Al$_{4}$LaNi$_{2}$Zn (space group Immm)
functional: r²SCAN
imaginary dielectric function ε$_{2}$ (interband only) at 3 eV: 14
imaginary dielectric function ε$_{2}$ (interband only) at 5 eV: 8.9

Al$_{2}$Au$_{3}$CuZr$_{2}$ (space group P3m1)
functional: r²SCAN
imaginary dielectric function ε$_{2}$ (interband only) at 3 eV: 17
imaginary dielectric function ε$_{2}$ (interband only) at 5 eV: 13

Ag$_{2}$Ga$_{3}$Mg$_{2}$ (space group C2/m)
functional: r²SCAN
imaginary dielectric function ε$_{2}$ (interband only) at 3 eV: 13
imaginary dielectric function ε$_{2}$ (interband only) at 5 eV: 2.5

CoNiP$_{2}$Sc (space group I$\bar{4}$m2)
functional: r²SCAN
imaginary dielectric function ε$_{2}$ (interband only) at 0.5 eV: 44
imaginary dielectric function ε$_{2}$ (interband only) at 0.75 eV: 63
imaginary dielectric function ε$_{2}$ (interband only) at 1 eV: 35
imaginary dielectric function ε$_{2}$ (interband only) at 1.25 eV: 29
imaginary dielectric function ε$_{2}$ (interband only) at 1.5 eV: 30
imaginary dielectric function ε$_{2}$ (interband only) at 2 eV: 20